Simulation summary

Task: estimate the r²SCAN result for Ni3Al alloyed with Pt at 3 of 15 Ni positions.
Answer: relative volume of formation -6.19 %, heat of formation -0.517 eV/atom and energy relative to competing phases -0.015 eV/atom

Q: What does r²SCAN give for Ag3In5 (space group P63/mcm)?
A: The energy above the hull (EAH) is 109 meV atom⁻¹, the cohesive energy E_c is 2.53 eV per atom, the Fermi-level density of states is 0.30 per eV per atom, the unrenormalized Sommerfeld coefficient γ_0 is 5.68 mJ/(mol K²) and the crystallographic density D_x is 8.24 g cm⁻³.

Task: estimate the PBEsol+DMFT result for the YCoRuGe2 (100) surface (space group I-4m2) (6.1 Å film).
Answer: electronic specific heat coefficient 17.065 mJ/(mol K²)

Task: estimate the PBEsol+DMFT result for the Zr3IrRh2Zn3 (10-10) surface (space group P-62m) (6.3 Å film).
Answer: electronic specific heat coefficient 15.885 mJ/(mol K²)

Q: What does GGA-PBEsol give for Lu3TlC (space group Pm-3m)?
A: The softest optical mode frequency at q = 0 (negative if unstable) is 78.11 cm-1, the directionally averaged linear coefficient of thermal expansion (CTE) at room temperature is 8.537 ppm/°C, the overall Grueneisen parameter (T = 300 K) is 1.316, the constant-pressure heat capacity (Cp) at room temperature is 116.00 J/(mol K) and the standard entropy at 298.15 K is 194.40 J/(mol K).

Q: What does r²SCAN give for Ba6CuAu (space group P-31c)?
A: The energy above the hull (EAH) is 17 meV atom⁻¹, the cohesive energy E_c is 2.65 eV per atom, the Fermi-level density of states is 0.72 per eV per atom, the unrenormalized Sommerfeld coefficient γ_0 is 13.68 mJ/(mol K²), the crystallographic density D_x is 4.23 g cm⁻³ and the formation energy with SOC is -0.209 eV per atom.

Q: What does PET-OMAD-S (machine-learned potential) give for Ru3ZrSi2 (space group P-3m1)?
A: The directionally averaged linear coefficient of thermal expansion (CTE) at room temperature is 7.575 ppm/°C, the overall Grueneisen parameter (T = 300 K) is 1.992, the constant-pressure heat capacity (Cp) at room temperature is 136.74 J/(mol K) and the standard entropy at 298.15 K is 155.16 J/(mol K).

Q: What does r²SCAN give for Pd5Ag4 (space group I4/mmm)?
A: The energy above the hull (EAH) is 13 meV atom⁻¹, the cohesive energy E_c is 3.61 eV per atom, the Fermi-level density of states is 0.51 per eV per atom, the unrenormalized Sommerfeld coefficient γ_0 is 10.89 mJ/(mol K²) and the crystallographic density D_x is 11.19 g cm⁻³.

Q: What does a learned potential, harmonic, at constant volume, without any electrons' part, on a structure that the potential relaxed and DFT didn't give for Nb3S2 (space group I4/mmm)?
A: The harmonic vibrational heat capacity at T = 298 K using a machine-learning force field (MLFF) is 113.0 J/(mol K).

Q: What does PBEsol+DMFT give for Ni2W2Si3Ge (space group P4mm) (+3% shear strain between [100] and [001])?
A: The electronic specific heat coefficient is 14.280 mJ/(mol K²).

Task: estimate the PBEsol+DMFT result for TiSnTaS6 (space group R3) (+1.6% biaxial strain in the (0001) plane, other dimensions held).
Answer: electronic specific heat coefficient 4.194 mJ/(mol K²)

Task: estimate the r²SCAN result for YCo2Zn9 (space group I41/amd).
Answer: energy above the hull (EAH) 54 meV atom⁻¹, cohesive energy E_c 2.41 eV per atom, Fermi-level density of states 0.35 per eV per atom, unrenormalized Sommerfeld coefficient γ_0 10.0 mJ/(mol K²) and crystallographic density D_x 7.48 g cm⁻³